Formula  Symmetry  Theory  Total magnetic moment per atom [μB/atom]
MnPtO4  Fdd2, #43  r²SCAN+U  0.0
Ba2ZnBr3Cl3  P3, #143  r²SCAN+rVV10  0.0